{"formula": "TiV2NbO8", "sg": "Pm", "xc": "MACE-MPA-0 (machine-learned potential)", "cell volume [Å³]": 215.8, "number of atoms in the cell": 12}
{"formula": "Ba2V2Se2OF2", "sg": "I4/mmm", "xc": "GAM", "remark": "not the ground state", "cell volume (Z = 2) [Å³]": 365.6}
{"formula": "MoSi2C3", "sg": "P3m1", "xc": "PBEsol", "cell volume (12 atoms) [Å³]": 133.4}
{"formula": "TaBO4", "sg": "Pmn21", "xc": "r2SCAN", "cell volume (Z = 4) [Å³]": 307.0}
{"formula": "ordered Ge0.5Sn0.5C", "sg": "P3m1", "xc": "PBEsol", "cell volume (16 atoms) [Å³]": 228.2}
{"formula": "C15b Laves phase CaMgNi4", "xc": "revTPSS", "cell volume [Å³]": 329.5, "number of atoms in the cell": 24}
{"formula": "Ca3AlSb3", "sg": "Pnma", "xc": "r²SCAN+rVV10", "cell volume [Å³]": 820.1, "number of formula units Z": 4}
{"formula": "TaWV2C4", "sg": "C2/m", "xc": "HSE06", "cell volume [Å³]": 155.4, "number of formula units Z": 2}
{"formula": "Cs2SbNbO6", "sg": "P4/mmm", "xc": "PBEsol", "cell volume (Z = 1) [Å³]": 138.7}
{"formula": "Zr2W3TiC6", "sg": "P4mm", "xc": "PET-OMat-S (machine-learned potential)", "cell volume [Å³]": 134.5, "number of formula units Z": 1, "volume per atom [Å³]": 11.21}
{"formula": "ScAgAl", "sg": "P-6m2", "xc": "MACE-MPA-0 (machine-learned potential)", "cell volume (Z = 1) [Å³]": 57.75}
{"formula": "TiAl", "sg": "I41/amd", "xc": "rev-vdW-DF2", "cell volume (Z = 4) [Å³]": 130.4, "volume per atom [Å³]": 16.30}
{"formula": "TlIF6", "sg": "R3", "xc": "r2SCAN", "cell volume (hexagonal axes, Z = 3) [Å³]": 432.5}
{"formula": "MgSc2Hf", "sg": "R-3m", "xc": "r²SCAN+SOC", "cell volume (hexagonal axes) [Å³]": 284.3, "number of formula units Z": 3}
{"formula": "TlInP2", "sg": "R3m", "xc": "MACE-MPA-0 (machine-learned potential)", "cell volume (hexagonal axes, Z = 3) [Å³]": 327.3}
{"formula": "CaVO2", "sg": "R-3m", "xc": "r²SCAN+U", "cell volume (hexagonal axes) [Å³]": 139.3, "number of formula units Z": 3, "volume per atom [Å³]": 11.61}
{"formula": "Ag3Au2Ga", "sg": "Pmm2", "xc": "r2SCAN", "cell volume [Å³]": 103.6, "number of formula units Z": 1}
{"formula": "PaCuAs2", "sg": "P4/nmm", "xc": "r2SCAN", "cell volume (Z = 2) [Å³]": 150.6}
{"formula": "ScAlN2", "sg": "Pmm2", "xc": "PBEsol", "cell volume [Å³]": 118.2, "number of formula units Z": 3, "volume per atom [Å³]": 9.850}
{"formula": "Co2NiSi6", "sg": "Cmcm", "xc": "GFN1-xTB (tight binding)", "cell volume (Z = 4) [Å³]": 502.9}
{"formula": "perovskite NdTiO2N", "xc": "r2SCAN", "cell volume (20 atoms) [Å³]": 238.6}
{"formula": "Cu5ZnAl4", "sg": "P4/mmm", "xc": "r2SCAN", "cell volume [Å³]": 127.8, "number of formula units Z": 1}
{"formula": "Ag2BiF6", "sg": "Pmn21", "xc": "r2SCAN", "cell volume [Å³]": 273.4, "number of formula units Z": 2}
{"formula": "CdSi4P4Cl2", "sg": "P-3m1", "xc": "r²SCAN+rVV10", "cell volume (Z = 1) [Å³]": 236.5}